Task: estimate the r2SCAN meta-GGA result for Lu5Ni2In4 in Pbam.
Answer: D(EF) 0.51 per eV per atom

Q: What does r²SCAN+U give for Ni3TeO8 in P2, #3?
A: The D(EF) is 0.030 per eV per atom.

Q: What does r2SCAN meta-GGA give for ZnAu3Zr in C2/m, #12?
A: The D(EF) is 0.25 per eV per atom.

Task: estimate the r2SCAN meta-GGA result for Sr3ZnIn in Cmcm.
Answer: D(EF) 0.69 per eV per atom

Task: estimate the r2SCAN meta-GGA result for Ga3In2Zn2 in C2/m, #12.
Answer: D(EF) 0.34 per eV per atom

Task: estimate the r2SCAN meta-GGA result for Ga3Ni2Y in P6/mmm, #191.
Answer: D(EF) 0.57 per eV per atom

Q: What does r2SCAN meta-GGA give for MnPdZnGa in F-43m?
A: The D(EF) is 0.34 per eV per atom.

Task: estimate the r2SCAN meta-GGA result for Mo3S4 in P-1.
Answer: D(EF) 0.27 per eV per atom

Q: What does r2SCAN meta-GGA give for Zr2V4Sn3C3 in C2/c?
A: The D(EF) is 0.56 per eV per atom.

Q: What does r2SCAN meta-GGA give for LaScTaIr2 in I-4m2?
A: The D(EF) is 0.71 per eV per atom.

Task: estimate the r2SCAN meta-GGA result for Ni9CaSi3 in C2/m, #12.
Answer: D(EF) 0.53 per eV per atom

Task: estimate the r2SCAN meta-GGA result for Ga2Fe7Sc3 in R-3m, #166.
Answer: D(EF) 0.57 per eV per atom

Task: estimate the r2SCAN meta-GGA result for Co12Ta2P7 in P-6, #174.
Answer: D(EF) 0.33 per eV per atom

Q: What does r²SCAN+rVV10 give for GaCu2Te3 in Cc, #9?
A: The D(EF) is 0.40 per eV per atom.

Q: What does r2SCAN meta-GGA give for Y6CP2Te3 in C2/m, #12?
A: The D(EF) is 0.33 per eV per atom.

Q: What does r2SCAN meta-GGA give for Ir4BaGe6 in I-42m, #121?
A: The D(EF) is 0.19 per eV per atom.

Task: estimate the r2SCAN meta-GGA result for Sn2Ti6O in I4/mmm, #139.
Answer: D(EF) 0.70 per eV per atom

Q: What does r2SCAN meta-GGA give for VNi9Al2 in P4/mmm?
A: The D(EF) is 0.50 per eV per atom.

Task: estimate the r2SCAN meta-GGA result for Y2Pd3CuAl4 in P-4m2.
Answer: D(EF) 0.61 per eV per atom

Task: estimate the r2SCAN meta-GGA result for BaPd2Si in Pmmn.
Answer: D(EF) 0.37 per eV per atom

Q: What does r2SCAN meta-GGA give for InZnSr2 in P4/mmm, #123?
A: The D(EF) is 0.63 per eV per atom.

Q: What does r2SCAN meta-GGA give for Ga4Mg2La in Immm, #71?
A: The D(EF) is 0.39 per eV per atom.

Q: What does r2SCAN meta-GGA give for MoGe2 in P6222?
A: The D(EF) is 0.070 per eV per atom.

Task: estimate the r2SCAN meta-GGA result for Zr6Rh2N in P21/c.
Answer: D(EF) 0.71 per eV per atom